DFT results

When VTiGe2 (space group P4/mmm, no. 123) is calculated with r2SCAN meta-GGA, the volume of the conventional unit cell is 65.60 Å³, the number of formula units Z is 1 and the volume per atom is 16.40 Å³.
When SnWO4 (space group Pnna, no. 52) is calculated with HSE06 hybrid DFT, the volume of the conventional unit cell (Z = 4) is 332.9 Å³.